HgCdTeSe [R3m], Cd vacancy by HSE06 (remark: further charges may be stable) -> (1−/2+) CTL above the VBM 0.08 eV, (1−/2+) CTL below the CBM 0.32 eV, (2−/1−) CTL above the VBM 0.10 eV, (2−/1−) CTL below the CBM 0.30 eV
VK6P4 [P6_3mc, no. 186] by HSE06 -> maximum absolute local magnetic moment on V (atomic-sphere integration) 0.35 Bohr magnetons, maximum absolute local magnetic moment on P (atomic-sphere integration) 0.19 Bohr magnetons